At the r2SCAN level, the (213) Ag2 F4 Pd1 surface (space group I4/mmm, #139) (terminated by F (out of AgF2), with AgF (out of AgF2) and Pd beneath, from the bulk band edges) shows a surface electron affinity of 4.69 eV. According to r2SCAN, lithium niobite (LiNbO2) has a compliances at 0 K (S11 + S12) of 1.83 1/TPa, a compliances at 0 K (S13) of -0.27 1/TPa and a compliances at 0 K (S33) of 4.04 1/TPa. At the r2SCAN level, La4NiAg3 (space group Pmm2) shows a magnetic moment of 0.04 μB/atom. According to r²SCAN+U, Cr1 Nb2 O6 (space group C2/m, #12) has a mean spins with what they induce (Cr) of 4 μB. According to HSE06, MnCuP (space group Pnma) has a calculated least direct gap of 0.62 eV. At the r2SCAN level, Al2 Ga1 O6 Sc1 (space group C2/c, #15) (temperature: 300 K) shows a cubic forces at classical thermal displacements percent of harmonic of 14, a four phonon percent of heat carrying phonons scattering of 7 and a tunnelling percent of conductivity of 6. According to HSE06, Be1 Cd5 Te6 (space group P3m1, #156) has a calculated band gap of 1.69 eV. According to r2SCAN, Cr2 Ru5 (space group C2/c, #15) has a volume of 13.3 Å³/atom. At the r2SCAN level, TiCu2Al on H-terminated diamond(111) shows an interface energy of 0.84 J/m². According to r²SCAN+U+rVV10 shifted to the HSE06 gap, Cl6 Mn1 Tl1 V1 (space group C2, #5) has a calculated onset above band gap of 0.08 eV, an onset of direct absorption at 10 per μm of 4.60 eV, a direct absorption at 589 nm of 0.00 per μm and an efficiency of an ideal solar cell 0.5 μm thick by direct absorption of 13.9 %. According to r²SCAN with HSE06 band edges, La/a-HfSiO4 (remark: a learned potential made the glass; doubtful) has a hole barrier of 5.05 eV. At the r2SCAN level, the O 1s XPS peak of La3 Nb1 O7 (space group Cmcm, #63) (reference: IrO2, in space group 136) shows a binding energy from the valence band top of 527.53 eV, a binding energy shift of -2.47 eV, an initial state part of the shift of -3.69 eV and a screening part of the shift of 1.22 eV. According to r2SCAN, Au3 Hf3 Rh2 (space group P-62m, #189) has an absorption of a small sphere in water (400 to 700 nm) of 15 μm²/μm³ and an absorption of a small sphere in water (700 to 1350 nm) of 5.1 μm²/μm³. According to r²SCAN+U, the (11-1) F11 Fe1 Na1 Zr2 surface (space group C2/m, #12) (FeF2-terminated, with F beneath and, on the other side, F-terminated, with F and Zr beneath) has a mean surface energy of 0.58 J/m², a filled surface states above valence top of 0.14 eV and a mean tensile surface stress averaged over directions of 0.3 N/m. At the r2SCAN level, Cu4 Ga3 In1 Y2 (space group P-4m2, #115) (remark: metallic, and in good metals electrons carry most of the heat) shows a bulk over shear modulus of 2.49, a longitudinal sound speed of 4.64 km/s, a transverse sound speed of 2.37 km/s, a mean sound speed of 2.66 km/s, a Debye temperature of 305 K and a minimum lattice thermal conductivity of 0.77 W/(m K). At the r²SCAN with HSE06 band edges level, substitutional Sn on the Ga site (SnGa) in alpha-Ga2O3 (space group R-3c, #167) (growth conditions most conducive to defect formation) (remark: further charges may be stable) shows a formation energy with Fermi level in mid gap of -0.40 eV. According to r2SCAN, Cu1 K1 Na2 O2 (space group I4mm, #107) (remark: without LO-TO splitting) has a highest zone-center phonon of 627 cm-1. At the r²SCAN+rVV10 level, amorphous Al-Sc-O-N (cation ratio Al:Sc = 90:10, N/(N+O) = 0.27) (remark: a learned potential made the glass) shows a density of 3.20 g/cm³. At the r2SCAN level, a neutral Sr vacancy defect (VSr) in In2 Pd1 Sr1 (space group Cmcm, #63) shows a change of the net moment by a vacancy of 0.00 μB. According to r2SCAN, Fe1 Ga2 Mn1 (space group I4/mmm, #139) has a bulk modulus of 121 GPa. According to r²SCAN+U, the (10-11) Co1 O6 Ru1 Sr1 surface (space group P312, #149) (terminated by a half layer of O, with Co beneath, from the bulk band edges) has a surface electron affinity of 5.24 eV. According to r2SCAN, Li14P2O3N6 (space group P-3) (at 600 K) has a lattice thermal conductivity within one 100 nm grain (a) of 3.7 W/(m K), a lattice thermal conductivity within one 100 nm grain (b) of 3.7 W/(m K) and a lattice thermal conductivity within one 100 nm grain (c) of 3.2 W/(m K). At the r2SCAN level, Al4 Ca2 Ga1 Zn3 (space group P-4m2, #115) shows a mean interband ε2 from 800 to 2500 nm of 19. According to r²SCAN+rVV10 with HSE06 band edges, BaS(100) [Fm-3m]/ScAlN2(010) [Pmc21] [wurtzite (10-10)] has a valence offset (film less substrate) of -0.78 eV and a conduction offset (film less substrate) of -1.93 eV. At the r²SCAN+rVV10 level, C8H7CoN3O2S2 (space group P-1, #2) shows a shear modulus of 4.7 GPa, a Young's modulus of 12.9 GPa, a Poisson ratio of 0.36, a density of 1.85 g/cm³, a hydrostatic bulk modulus of 12.8 GPa and a universal anisotropy index of 5.0. At the r2SCAN level, In1 La1 O1 P1 (space group R-3m, #166) (temperature: 300 K) shows a cubic forces at classical thermal displacements percent of harmonic of 18, a four phonon percent of heat carrying phonons scattering of 5 and a tunnelling percent of conductivity of 2. According to HSE06, C18H17BrO4 (space group P-1, #2) has a calculated least direct gap of 2.89 eV and a calculated band gap with spin-orbit coupling of 2.81 eV. At the r²SCAN+rVV10 level, Ir1 Ta1 Te4 (space group Cm, #8) shows an exfoliation energy of 23.0 meV/Å², an exfoliation energy of 92 meV/atom and a layer step in vacuum level of 0.02 eV. At the r2SCAN level, Ge2 Ir1 Sc2 (space group P4/mbm, #127) shows an interband ε2 (0.5 eV) of 30, an interband ε2 (0.75 eV) of 22, an interband ε2 (1 eV) of 15, an interband ε2 (1.25 eV) of 14, an interband ε2 (1.5 eV) of 11 and an interband ε2 (2 eV) of 14. At the GW (G0W0@HSE06) level, C12H14N4O6Cd (space group P-1, #2) shows a calculated band gap of 5.72 eV. At the r²SCAN+rVV10 with HSE06 band edges level, Pbcn CaNb2O6(010) on P42/nmc ZrO2(100), fit 2 shows a valence offset (film less substrate) of -0.224 eV and a conduction offset (film less substrate) of -0.631 eV. According to HSE06 + spin-orbit coupling, free carriers (electrons) in KHC3O2 (space group P21/c, #14) (remark: The electrons are so heavy that they may hop rather than move in bands, which the calculation assumes) has a highest power factor over relaxation time (300 K) of 5.8 ×10¹⁰ W/(m K² s), a highest power factor over relaxation time (600 K) of 4.8 ×10¹⁰ W/(m K² s) and a highest power factor over relaxation time (900 K) of 3.7 ×10¹⁰ W/(m K² s).